Sr2PdLiN (P4/mmm) was studied in HSE12, where its conventional cell volume equals 107.7 Å³ and its number of formula units Z equals 1.
Au2Ca5 (No. 15) was studied in r²SCAN, where its conventional cell volume equals 887.6 Å³ and its number of atoms in the cell equals 28.